Computed values

Compound  Symmetry  Theory  DOS at EF with SOC [per eV per atom]
YCuSn2  P4/nmm  r2SCAN  0.44
Y2ZnSn  P21/m  r2SCAN  0.67
TaWTe4  Pmn21  r2SCAN+rVV10  0.36
SnGe  P63mc  r2SCAN  0.01